First-principles data

Compound & Symmetry & Method & Remark & Total spin moment per formula unit [μB] \\
\hline
KScTe2 & R-3m & r²SCAN+rVV10 & - & 0.00 \\
anti-Ruddlesden-Popper Sr4Sb2O & I4/mmm & r²SCAN+rVV10 & - & 0.00 \\
cubic NaPtCd2 & Fm-3m & r2SCAN & - & 0.00 \\
cubic Rb4Cu3MgF12 & Im-3 & r2SCAN & - & 3.0 \\
cubic Ag8Zn4In & P-43m & r2SCAN & - & 0.00 \\
monoclinic Cs2NaTmO3 & C2/m & r2SCAN & 4f moments left out & 0.00 \\
Y2SbSe & R-3m & r2SCAN & - & 0.00 \\
tetragonal RaZn2As2 & I4/mmm & r²SCAN+rVV10 & - & 0.00 \\
tetragonal V2SbO6 & P4_2nm & PBE+U & other calculations of this phase find no net moment & 3.00 \\
tetragonal Pu3Si2 & P4/mbm & LDA & another spin order may be lower & 15.77 \\
Sc2CS & R-3m & r²SCAN+rVV10 & - & 0.00 \\
cubic CsBaP & F-43m & r2SCAN & - & 0.00 \\